Compound, Symmetry, Method, Result
tetragonal RhVO4, #109, HSE, calculated smallest direct gap 1.38 eV
cubic Ba2HgSn, #225, GGA-PBE, calculated density 6.47 g/cm3; cohesive energy 2.43 eV/atom